Compound  Space group  Case  Theory  Remark  Result
GeSi5  I-4m2  ε_[110] = -2%, uniaxial  DFT-r2SCAN  without LO-TO splitting  maximum zone-center phonon frequency (no LO-TO splitting) 510 cm-1
ZnTe  F-43m  H on Te's site  r2SCAN+rVV10 with HSE06 band edges  -  charge-state transition level (+/-) referenced to the VBM 1.28 eV; charge-state transition level (+/-) under the CBM 1.04 eV; charge-state transition level (-/2-) referenced to the VBM 1.73 eV; charge-state transition level (-/2-) under the CBM 0.59 eV; charge-state transition level (2-/3-) referenced to the VBM 2.30 eV; charge-state transition level (2-/3-) under the CBM 0.02 eV